DFT results

At the r2SCAN meta-GGA level, Cr2Pd9In (P4/mmm, tetragonal) shows a fractional change in magnetic moment per fractional change in volume of 0.57 and a hydrostatic bulk modulus of 165 GPa. At the r2SCAN meta-GGA level, La2Pt3AlSi4 (P-4m2) shows a size of the Al NMR quadrupolar coupling C_Q of 8.23 MHz and a highest-frequency Al NQR line of 2.47 MHz. At the r2SCAN+U+rVV10 level, TlAgFeBr4 (I-4, tetragonal) shows an average Bader volume per Tl atom of 31.7 Å³, an average Bader volume per Ag atom of 22.7 Å³, an average Bader volume per Fe atom of 15.5 Å³ and an average Bader volume per Br atom of 37.0 Å³. At the DFT (PBEsol) level, a neutral Sr vacancy defect (Vac_Sr) in SrZnC2N4 (P21/m, monoclinic) (vs. pure elements, 32 atoms/cell) shows a defect formation enthalpy ΔH_f of 7.79 eV. At the r2SCAN+rVV10 level, InTe3 (Cmcm, orthorhombic) shows an optical absorption per unit volume of a small spherical particle in water between 400 and 700 nm of 17 μm²/μm³ and an optical absorption per unit volume of a small spherical particle in water between 700 and 1350 nm of 3.5 μm²/μm³. At the r2SCAN meta-GGA level, Ti5Ga11 (P4mm, tetragonal) shows a resistivity × MFP, worst axis of 65.8 ×10⁻¹⁶ Ω m². At the rev-vdW-DF2 level, Al2Te3 (P3m1, trigonal) shows a volume of 29.9 Å³/atom. According to HISS, C5FeO5 (C2/c) (+2% biaxial strain in the (001) plane, other dimensions held) (remark: doubtful) has a harmonic mean of the directional hole effective masses of 7.547 mₑ.